DFT results

[r2SCAN] Mg3FeS4 (#221): E_f = -1.31 eV/atom
[PBE] TiHfCP (#156) (remark: doubtful: it includes the strain energy of another functional's geometry): E_f = -0.90 eV/atom
[optB88-vdW] ZrSiTe (P4/nmm): E_f = -0.80 eV/atom
[r2SCAN] GaAlO3 (#62): E_f = -2.59 eV/atom
[HSE06] BaTm2S4 (#62): E_f = -2.38 eV/atom
[r2SCAN+U] Mn3CrO4 (#111): E_f = -1.82 eV/atom
[r2SCAN] BaAuF (Pnma): E_f = -2.39 eV/atom
[r2SCAN+U] CuCoO2 (#12): E_f = -1.00 eV/atom
[r2SCAN] La2Cu3As3 (#182): E_f = -0.78 eV/atom
[PBE] MoS2 (#157): E_f = -0.68 eV/atom [observed: MoS2 (molybdenite, P63/mmc): formation enthalpy -271.8 kJ/mol (298.15 K)]
[r2SCAN+rVV10] KAcSn2O6 (#123): E_f = -2.48 eV/atom
[r2SCAN] Ti2AlSb3 (P-4m2): E_f = -0.41 eV/atom
[optB86b-vdW] ordered Hf0.5Zr0.5V2H4 (#82): E_f = -0.34 eV/atom
[PET-MAD-S 1.6 (machine-learned potential)] BaSrZn2N2F2 (P4mm), 1 + 1 superlattice: E_f = -1.77 eV/atom
[r2SCAN+rVV10] ZnBeS2 (#122): E_f = -1.09 eV/atom
[PBE] YTaS4 (#15): E_f = -1.36 eV/atom
[PBE] IrCu (#123): E_f = 0.26 eV/atom
[PBE] ScAlO3 (#160): E_f = -3.23 eV/atom
[r2SCAN] Mn5Fe13Ga7Ge3 (Pmm2): E_f = -0.11 eV/atom
[HSE06] AgHgTaSe4 (#82): E_f = -0.46 eV/atom
[RPBE] ordered HfSnTe0.5S1.5Se2, 2D form: E_f = -0.83 eV/atom
[r2SCAN] HfOs2P2 (#164): E_f = -0.63 eV/atom
[r2SCAN] OsB (#194): E_f = -0.17 eV/atom
[r2SCAN] Cs2SrTa2O7 (#139): E_f = -2.96 eV/atom
[r2SCAN] Cd3Pb (#221): E_f = 0.07 eV/atom
[r2SCAN+U+rVV10] CrVO3 (#148): E_f = -2.46 eV/atom
[r2SCAN] DyCd2In (P4/mmm): E_f = -0.40 eV/atom
[r2SCAN+rVV10] Sb2As2Se5I2 (#5): E_f = -0.23 eV/atom
[PBE] Ag2CuAl (#119): E_f = -0.05 eV/atom
[r2SCAN] Pb3Nb4O13 (#160): E_f = -2.48 eV/atom
[r2SCAN] LuSc2Ru (#121): E_f = -0.35 eV/atom
[r2SCAN] BaAlF5 (#11): E_f = -4.04 eV/atom